Formula & Symmetry & System & Method & Remark & Result \\
\hline
tetragonal AuNd2RbO5 & P4/mbm & temperature: 300 & Boltzmann equation in PET-OMat, on a structure that the potential relaxed and DFT didn't & - & average phonon thermal conductivity at room temperature from Boltzmann transport with an ML potential 2.21 W/m·K; highest principal lattice thermal conductivity at room temperature from the Peierls–Boltzmann equation with a machine-learned force field 2.96 W/m·K; MLIP-BTE phonon thermal conductivity at room temperature, minimised over all directions 1.83 W/m·K; anisotropy factor κ_lat(max)/κ_lat(min) at room temperature from the BTE with MLIP force constants 1.62; MLIP-BTE average κ_lat at room temperature with no isotope scattering 2.22 W/m·K; average phonon broadening relative to mode frequency at room temperature from the BTE with a machine-learning force field 4.18 % \\
triclinic SnIn3CdP5 & P1 & temperature: 300 & Boltzmann equation in PET-MAD, on a structure that the potential relaxed and DFT didn't & - & average phonon thermal conductivity at room temperature from Boltzmann transport with an ML potential 26.11 W/m·K; highest principal lattice thermal conductivity at room temperature from the Peierls–Boltzmann equation with a machine-learned force field 26.80 W/m·K; MLIP-BTE phonon thermal conductivity at room temperature, minimised over all directions 25.16 W/m·K; anisotropy factor κ_lat(max)/κ_lat(min) at room temperature from the BTE with MLIP force constants 1.07; MLIP-BTE average κ_lat at room temperature with no isotope scattering 26.96 W/m·K; average phonon broadening relative to mode frequency at room temperature from the BTE with a machine-learning force field 0.39 % \\
orthorhombic V2SrO5 & Pmmn & temperature: 300 & Boltzmann equation in PET-OMat, on a structure that the potential relaxed and DFT didn't & without scattering by spins & average phonon thermal conductivity at room temperature from Boltzmann transport with an ML potential 5.23 W/m·K; highest principal lattice thermal conductivity at room temperature from the Peierls–Boltzmann equation with a machine-learned force field 7.45 W/m·K; MLIP-BTE phonon thermal conductivity at room temperature, minimised over all directions 3.48 W/m·K; anisotropy factor κ_lat(max)/κ_lat(min) at room temperature from the BTE with MLIP force constants 2.14; MLIP-BTE average κ_lat at room temperature with no isotope scattering 5.24 W/m·K; lattice thermal conductivity along the a axis at room temperature from the Boltzmann transport equation with a machine learning interatomic potential 7.45 W/m·K \\
hexagonal ZrMgN2 & P-6m2 & temperature: 300 & Boltzmann equation in PET-MAD, on a structure that the potential relaxed and DFT didn't & - & average phonon thermal conductivity at room temperature from Boltzmann transport with an ML potential 43.38 W/m·K; highest principal lattice thermal conductivity at room temperature from the Peierls–Boltzmann equation with a machine-learned force field 62.14 W/m·K; MLIP-BTE phonon thermal conductivity at room temperature, minimised over all directions 34.00 W/m·K; anisotropy factor κ_lat(max)/κ_lat(min) at room temperature from the BTE with MLIP force constants 1.83; MLIP-BTE average κ_lat at room temperature with no isotope scattering 45.44 W/m·K; average phonon broadening relative to mode frequency at room temperature from the BTE with a machine-learning force field 1.10 % \\